{"compound": "Al7Cu2Fe", "space_group": "P4/mnc", "system": "inner-shell 2p electrons of Fe atoms, reference: LaFePO, in space group 129", "method": "r²SCAN", "binding energy relative to the Fermi level [eV]": 706.81, "core-level ΔE_b [eV]": 0.01, "initial-state shift [eV]": -0.14, "core-hole screening contribution to the binding energy shift [eV]": 0.15}